[the RPA on formation and cohesion (on r2SCAN's orbitals)] SbI in C2/m, #12: RPA cohesive energy = 2.15 eV atom⁻¹, random-phase-approximation (RPA) formation energy = -0.196 eV atom⁻¹
[vdW-DF3-opt1] Mo5Si in Cmmm: formation energy = -0.05 eV atom⁻¹
[r2SCAN with HSE06 band edges] Hg2Ge2AsP3 in C2, #5, Sb_Ge: charge-state transition level (1+/0) referenced to the VBM = 0.49 eV, charge-state transition level (1+/0) under the CBM = 0.00 eV
[DFT-r2SCAN] La2ScRh3As4 in P-4m2: minimum Rh–As interatomic distance = 2.45 Å, minimum Sc–As interatomic distance = 2.67 Å, minimum La–As interatomic distance = 3.23 Å
[DFT-r2SCAN] D022 NbPd3 in I4/mmm, #139, Au_Pd (site 1 of 2), 1 in 27: a-axis length = 3.908 Å, cell length c = 8.032 Å, average distance from the dopant site to its 12 nearest neighbors = 2.815 Å, ΔV/V (per-atom volumes) = 0.458 %
[r2SCAN+U] K2NaMnO4 in Fddd: formation energy = -1.82 eV atom⁻¹
[DFT-r2SCAN] SrAg2InGa in Imm2: elastic modulus c11 = 85.5 GPa, elastic modulus c12 = 27.3 GPa, elastic modulus c13 = 53.2 GPa, elastic modulus c22 = 87.9 GPa, elastic modulus c23 = 53.0 GPa, elastic modulus c33 = 79.7 GPa
[DFT-r2SCAN] Zn2MoSiN4 in Pc, #7: calculated bandgap = 0.57 eV
[r2SCAN+rVV10] Cs3YF6 in Ia-3, #206, (111) surface: specific surface energy = 0.28 J/m²
[DFT-r2SCAN] SrNiN in Pnma, #62: ⟨V_Bader⟩(Sr) = 18.4 Å³, ⟨V_Bader⟩(Ni) = 18.9 Å³, ⟨V_Bader⟩(N) = 14.8 Å³
[r2SCAN with HSE06 band edges] tetragonal ZrO2, Ag_i (remark: further charges may be stable): charge-state transition level (3+/2+) referenced to the VBM = 1.51 eV, charge-state transition level (3+/2+) under the CBM = 4.20 eV, charge-state transition level (2+/1+) referenced to the VBM = 1.52 eV, charge-state transition level (2+/1+) under the CBM = 4.19 eV, charge-state transition level (1+/1-) referenced to the VBM = 5.06 eV, charge-state transition level (1+/1-) under the CBM = 0.65 eV
[DFT-r2SCAN] Ti5Al2C3 MAX phase: B0 = 159 GPa